DFT results

formula & space group & theory & remark & magnetic moment [μB per formula unit] \\
\hline
Al$_6$CoNi$_2$Rh$_3$ & Pm & r²SCAN & another spin order may be lower & 1.10 \\